crystal, symmetry, system, functional, result
Ag2ZnSnCl6, R3, -, r²SCAN, field gradient Vzz (Zn) 0.35 ×10²¹ V/m²; field gradient's asymmetry (Zn) 0.00; quadrupole coupling size (Zn) 1.03 MHz; highest NQR line (Zn) 0.309 MHz; field gradient Vzz (Sn) 0.68 ×10²¹ V/m²; field gradient's asymmetry (Sn) 0.00
Rh5Zn4Ga, P4/mmm, -, r²SCAN, elastic constant (C11) 287 GPa; elastic constant (C12) 158 GPa; elastic constant (C13) 157 GPa; elastic constant (C33) 283 GPa; elastic constant (C44) 112 GPa; elastic constant (C66) 112 GPa
Ga2AlAs3, I-4m2, "+2% biaxial strain in the (001) plane, other dimensions held", DD-RSH-CAM, calculated band gap 1.3 eV
Tl2Ac2NpS6, C2/m, -, r²SCAN+rVV10, energy above hull 122 meV/atom; cohesive energy 4.97 eV/atom; density 6.19 g/cm³; formation energy with spin-orbit coupling -1.683 eV/atom
K2TlAsF6, P1, -, r²SCAN, volume 19 Å³/atom
ordered HfGa0.5Al0.5, P21/m, -, r²SCAN, elastic constant (C46) -17.5 GPa
Hf2RuPdSb2, I-42d, -, r²SCAN, mean phonon frequency (Hf) 125 cm-1; mean phonon frequency (Ru) 187 cm-1; mean phonon frequency (Pd) 154 cm-1; mean phonon frequency (Sb) 151 cm-1
Y2Ni3Cu(10-10) surface, P63/mmc, 4.4 Å film, DFT-LDA, density of states within about 0.2 eV of the Fermi level 0.955 states/eV per atom
TlBeInF4, P21/m, -, r²SCAN shifted to the HSE06 gap, refractive index at 589 nm (at 36° from a) 1.90; refractive index at 589 nm (at 25° from c) 2.06; refractive index at 589 nm (along b) 2.57
CsV3F9, P6/mmm, -, r²SCAN+U, interband ε2 (3 eV) 0.01; interband ε2 (5 eV) 0.11
Sr2HfS4, Pbca, -, HSE, energy of formation -2.1 eV/atom
TiZrGe, I4/mmm, on the lattice of TiVGe, r²SCAN, "resistivity times mean free path, ρλ (along c) 18.27 10⁻¹⁶ Ω m²"